First-principles data

r2SCAN, from the elastic constants predicts that tetragonal ThAl4C4 [I4/m] has a vL (polycrystal) of 7.52 km/s, a polycrystalline shear wave velocity vs of 4.45 km/s and a ΘD (elastic) of 630 K.
In the lab, ZnSe (F-43m) shows a formation enthalpy of -163 kJ/mol (298 K). r²SCAN gives zinc-blende ZnSe [F-43m] a formation enthalpy of -0.85 eV atom⁻¹.
vdW-DF2 gives orthorhombic BaAg2Sn2 [Fmmm] a density of states within about 0.4 eV of the Fermi energy of 0.465 states/eV per atom.
TM predicts that hexagonal Ti3Co [P6_3/mmc] has a density of states within about 0.2 eV of the Fermi energy of 1.556 states/eV per atom.
DD-RSH-CAM gives a phosphorus-on-sulfur substitution in monoclinic AsS2 [P2_1] (on the 2a site, fractional coordinates 0.4, 0.82, 0.25) (remark: further charges may be stable) a charge-state transition level (1-/1+) referenced to the VBM of 0.92 eV and a charge-state transition level (1-/1+) under the CBM of 1.36 eV.
r²SCAN gives tetragonal BaZnIn3 [I-4m2] an interband ε2 at 3 eV of 14 and an interband ε2 at 5 eV of 4.3.
r2SCAN+rVV10 predicts that monoclinic KNa3Al4Se6 [C2/m] has a number of electrons in occupied 3p states per K atom of 6.0, a VBM-referenced center of mass of the occupied K 3p partial DOS of -13.88 eV, a number of electrons in occupied 3p states per Al atom of 1.8, a number of electrons in occupied 4p states per Se atom of 4.9 and a VBM-referenced center of mass of the occupied Se 4p partial DOS of -2.74 eV.
r2SCAN+rVV10 gives triclinic KAg2NpCl8 [P-1] a distance to the convex hull of 49 meV atom⁻¹, a cohesive energy per atom of 3.43 eV atom⁻¹, a D_calc of 3.96 g/cm^3 and an E_form (SOC) of -1.535 eV atom⁻¹.
HSE06 gives monoclinic Ca2Gd4Al7Si3O23N [C2] a calculated minimum direct band gap of 4.41 eV.
rVV10 predicts that Sb2S2Se [R-3m] has a lowest optical-branch frequency at the BZ center (negative for an imaginary mode) of 51.49 cm^-1.
r²SCAN predicts that monoclinic SrLa2F8 [Cm] has a powder SHG coefficient of 0.10 pm/V, a largest nonlinear optical coefficient d with fundamental and second harmonic polarised in the same direction of 0.19 pm/V and a Miller's delta of 0.034 pm/V.
r²SCAN predicts that tetragonal LaSc4Zn5 [P4/mmm] has an interband ε2 at 0.5 eV of 50, an interband ε2 at 0.75 eV of 18, an interband ε2 at 1 eV of 16, an interband ε2 at 1.25 eV of 20, an interband ε2 at 1.5 eV of 21 and an interband ε2 at 2 eV of 18.
r2SCAN+rVV10 gives orthorhombic BaCaHgP2 [Cmc2_1] a CBM effective mass of 0.25 m_e.
HSE06 predicts that monoclinic Ni2Rh6Pd [C2/m] has a calculated band-gap energy of 0.00 eV.
HSE06 gives apatite-type Ba5Mn3O12F a max. abs. magnetic moment per Mn atom (within atomic spheres) of 1.56 μB.
r²SCAN predicts that tetragonal ScZr4TaSi4 [P4/m] has a D_calc of 6.413 g/cm^3, a ⟨dNN⟩ of 2.622 Å, a unit cell dimension a of 6.957 Å, a c-axis lattice parameter of 3.761 Å and a mean Ta-site bond distance (CN = 4) of 2.742 Å.
HSE06 gives orthorhombic Sr3As4 [Fdd2] a calculated minimum direct band gap of 1.42 eV.
r²SCAN predicts that orthorhombic ScMg3Rh3 [Cmmm] has a ρλ product along the least favorable axis of 16.3 ×10⁻¹⁶ Ω m².
r2SCAN+rVV10 predicts that orthorhombic Nb2MoWSe8 [Pmm2] has a formation enthalpy of -0.83 eV atom⁻¹.
r2SCAN with HSE06 band edges predicts that a calcium-on-zinc antisite defect in cubic Ca3Zn3Te2O12 [Ia-3d] has a zero-phonon line (ZPL) for electron capture at q = +1 of 3.48 eV, a relaxation energy E_rel (electron capture, initial charge +1) of 1.16 eV, an average phonon energy ⟨ħω⟩ for electron trapping at a defect of charge +1 of 55 meV, a lower-bound Huang-Rhys factor for capture of an electron by the defect with charge +1 of 21.0, a classical barrier for nonradiative electron capture in the +1 charge state of 1.16 eV and a PL peak position for radiative electron capture by the +1 charge state of 2.32 eV.
r²SCAN gives hexagonal Ti4HgGaN2 [P-6m2] a Fermi-level DOS projected onto Ti 3d orbitals (per eV per Ti atom) of 0.80, a Fermi-level DOS projected onto Hg 5d orbitals (per eV per Hg atom) of 0.028, a Fermi-level DOS projected onto Ga 4s orbitals (per eV per Ga atom) of 0.007, a Fermi-level DOS projected onto Ga 4p orbitals (per eV per Ga atom) of 0.061 and a Fermi-level DOS projected onto N 2p orbitals (per eV per N atom) of 0.021.
r2SCAN+rVV10 shifted to the HSE06 gap gives triclinic CaPS4 [P-1] a photon energy at which the direct absorption coefficient reaches 1 μm⁻¹ of 3.57 eV, a calculated absorption onset energy minus bandgap of 0.13 eV, a photon energy at which the direct absorption coefficient reaches 10 μm⁻¹ of 4.10 eV, a direct optical absorption coefficient α at λ = 589 nm of 0.00 per μm and a theoretical maximum power conversion efficiency of a 0.5 μm thick solar cell from direct absorption of 1.0 %.
r²SCAN predicts that orthorhombic ScMn5Ga7 [Imm2] has a N(EF) of 0.52 per eV per atom.
Experiment gives GaS (P63/mmc) a density of 3.75 g/cm³ (hexagonal). r2SCAN+rVV10 predicts that beta-GaS [P63/mmc] has a distance to the convex hull of 0.0 meV atom⁻¹, a cohesive energy per atom of 3.83 eV atom⁻¹ and a D_calc of 3.91 g/cm^3.
PET-OMAD-S (machine-learned potential) predicts that tetragonal LaBiO2Br2 [P4mm] (remark: doubtful: it relaxed to a cell whose proportions differ from the given one's by over 8%) has an elastic constant C44 of 1.07 GPa, a Poisson's ratio (Voigt–Reuss–Hill average) of 0.331, a speed of sound (longitudinal, polycrystalline) of 3.167 km/s, an aggregate shear-wave velocity VS of 1.591 km/s and a ΘD (elastic) of 188.2 K.
r2SCAN+rVV10 gives Ta2CSeS [P3m1] a formation enthalpy of -1.00 eV atom⁻¹.
r²SCAN gives orthorhombic CaPt5As2 [Immm] an interband ε2 at 3 eV of 11 and an interband ε2 at 5 eV of 7.1.
HSE06 predicts that monoclinic Cs3LaTm2Se6 [C2/m] (remark: 4f levels left out) has a calculated band-gap energy of 2.70 eV.
r²SCAN gives orthorhombic La2Ir5Zn5 [Pmmm] a CIELAB lightness L* of 81, a CIELAB a* (+ red, − green) of 2, a CIE 1976 b* coordinate of 8 and a metric chroma C*ab of 8.
AM05 predicts that BaLa2Ir [R-3m] (+0.5% biaxial strain in the (0001) plane) has a density of states within about 0.2 eV of the Fermi energy of 0.903 states/eV per atom.
r²SCAN gives matteuccite (NaHSO4·H2O) a mh at 7° to [100] of 9.5 m_e and an effective mass of holes in the b direction of 9.6 m_e.
r2SCAN+rVV10 gives ScSbTe [Pnma] a distance to the convex hull of 65 meV atom⁻¹, a cohesive energy per atom of 4.16 eV atom⁻¹, a D_calc of 6.47 g/cm^3 and an E_form (SOC) of -0.983 eV atom⁻¹.